Formula  Symmetry  Case  Theory  Remark  Energy relative to the FM-initialized state [meV per Cr atom]
SrCrF4  I4/mcm  spins alternating (101) planes  PBEsol+SOC  doubtful: it includes the strain energy of another functional's geometry  -3.58